Simulation summary

When orthorhombic Mg-Ru-Cu-Zn compound MgRuCuZn [Pmmm] is calculated with PET-MAD-S 1.6 (machine-learned potential), the unit cell volume (Z = 1) is 54.34 Å³. We ran r2SCAN+U on tetragonal cesium iron titanium oxide Cs<sub>2</sub>Fe<sub>2</sub>TiO<sub>5</sub> [P-42<sub>1</sub>m] and found that its unit cell volume is 422.6 Å³ and its number of formula units Z is 2. We ran SevenNet-l3i5 (machine-learned potential) on Ba2MgSeO6 [Fm-3m] and found that its unit cell volume is 527.4 Å³ and its number of atoms in the cell is 40. When tetragonal Ti-Ta-Mo compound Ti<sub>2</sub>TaMo<sub>5</sub> [P4<sub>2</sub>/mmc] is calculated with PBEsol, the unit cell volume is 247.7 Å³ and the number of atoms in the cell is 16. We ran r2SCAN+rVV10 on CsSi4(SeH)3Se7 [P1] and found that its unit cell volume (Z = 1) is 512.6 Å³ and its volume per atom is 28.48 Å³. We ran PBE on trigonal ordered Li<sub>9</sub>Si<sub>1.5</sub>Ge<sub>2.5</sub> [P3m1] and found that its unit cell volume is 404.2 Å³ and its number of atoms in the cell is 26. We ran HSE06 on triclinic zinc titanium tungsten oxide ZnTiWO<sub>6</sub> [P1] and found that its unit cell volume (9 atoms) is 111.2 Å³ and its volume per atom is 12.36 Å³. When orthorhombic CsSeO<sub>2</sub>F [Pnma] is calculated with r2SCAN, the unit cell volume is 814.4 Å³ and the number of formula units Z is 8.